Simulation summary

According to r²SCAN, CaRhAl (Pnma) has an EFG Vzz (Al) of -0.61 ×10²¹ V/m², an EFG asymmetry (Al) of 0.27, a magnitude of the Al quadrupole coupling constant of 2.17 MHz and a highest ν_NQR(Al) of 0.642 MHz.
At the r2SCAN+rVV10 level, Zr3PoCl7 (P1) shows an EFG Vzz (Po) of 12.6 ×10²¹ V/m² and an EFG asymmetry (Po) of 0.66.
According to r²SCAN, La2PtAu2 (C2/m) has an elastic tensor component C44 of 30.0 GPa, an elastic tensor component C55 of 31.5 GPa, an elastic tensor component C66 of 22.6 GPa, an elastic tensor component C15 of 15.4 GPa, an elastic tensor component C25 of 9.8 GPa and an elastic tensor component C35 of 10.0 GPa.
At the r²SCAN level, NiPd2Zn5 (I4/mmm) shows a CIELAB lightness L* of 80, a redness (a*) of 0.00, a b* value of 4 and a metric chroma C*ab of 4.